{"compound": "cubic CsPbCl3", "space_group": "Pm-3m, cubic", "method": "r²SCAN+rVV10", "energy separation between the two highest valence bands [eV]": 2.24}
{"compound": "ThSbTe", "space_group": "P4/nmm", "method": "r²SCAN", "theoretical energy band gap [eV]": 0.00}
{"compound": "Sc4Pt2AgZn", "space_group": "R-3m, rhombohedral", "method": "r²SCAN", "E_f [eV per atom]": -0.85}
{"compound": "Na2ScTiO4", "space_group": "P2/m, monoclinic", "method": "PBEsol+DMFT", "theoretical energy band gap [eV]": 0.00}
{"compound": "V7W6", "space_group": "R-3m, rhombohedral", "method": "r²SCAN", "volume per atom [Å^3/atom]": 14.5}
{"compound": "Zr4CTe5", "space_group": "C2/m, monoclinic", "method": "r²SCAN+rVV10", "average volume of zirconium atoms by Bader partitioning [Å³]": 14.6, "average volume of carbon atoms by Bader partitioning [Å³]": 17.4, "average volume of tellurium atoms by Bader partitioning [Å³]": 34.6}
{"compound": "Ac5Mo2O12", "space_group": "C2/m, monoclinic", "method": "r²SCAN+U", "6d-projected local density of states at the Fermi level per eV per actinium atom": 0.010, "5f-projected local density of states at the Fermi level per eV per actinium atom": 0.005, "4d-projected local density of states at the Fermi level per eV per molybdenum atom": 0.33, "2p-projected local density of states at the Fermi level per eV per oxygen atom": 0.035}
{"compound": "fcc Pt (100)/PbFCl-type NdSF (001) interface", "method": "r²SCAN+rVV10 with HSE06 band edges", "remark": "this method failed a lab check: a barrier's change between two metals on one substrate; 4f levels left out", "Schottky barrier to the conduction band [eV]": -0.0284, "Schottky barrier to the valence band [eV]": 2.08}
{"compound": "Sc5Mg4Hf", "space_group": "P4/mmm, tetragonal", "method": "r²SCAN", "modulus of rigidity (G) [GPa]": 30.3, "modulus of elasticity in tension [GPa]": 76.8, "Poisson ratio (ν)": 0.27, "volumetric mass density [g cm⁻³]": 3.55, "bulk modulus [GPa]": 54.8, "Ranganathan–Ostoja-Starzewski anisotropy index": 3.6}
{"compound": "Sc3ZnAl7Ge", "space_group": "P-1, triclinic", "method": "r²SCAN", "volume per atom [Å^3/atom]": 16.9}
{"compound": "NaSmGeO4", "space_group": "Pnma, orthorhombic", "method": "r²SCAN", "electric field gradient (EFG) Vzz at sodium nuclei [×10²¹ V/m²]": 1.16, "asymmetry parameter of the electric field gradient at Na": 0.30, "magnitude of CQ(Na) [MHz]": 2.92, "max. NQR freq. (Na) [MHz]": 1.48, "electric field gradient (EFG) Vzz at germanium nuclei [×10²¹ V/m²]": -6.21, "asymmetry parameter of the electric field gradient at Ge": 0.97}
{"compound": "glassy In2ZnO4", "method": "r²SCAN+rVV10", "remark": "a learned potential made the glass; this method failed its lab check; its conductivities tend to be low", "thermal conductivity at room temperature from Allen-Feldman theory [W/m·K]": 0.791, "300 K thermal diffusivity [mm²/s]": 0.311}
{"compound": "CuInSnSe4", "space_group": "I-4, tetragonal", "system": "(100) surface plane, outermost layer Se, subsurface half a plane of Se and CuInSn, from the bulk band edges", "method": "r²SCAN+rVV10", "surface electron affinity (EA) [eV]": 5.23}
{"compound": "Ba2Cu2ThS5", "space_group": "C2/m, monoclinic", "method": "r²SCAN", "ε∞ (r2SCAN)": 6.28}
{"compound": "Zr2Ni2As3", "space_group": "C2/m, monoclinic", "method": "r²SCAN", "Ni–As nearest-neighbor distance [Å]": 2.31, "Zr–As nearest-neighbor distance [Å]": 2.73}
{"compound": "r-BN", "system": "uniaxially strained by -3% along [11-20]", "method": "rev-vdW-DF2", "strain energy per atom [meV per atom]": 22.21, "uniaxial stress (+ tensile, − compressive) [GPa]": -27.14}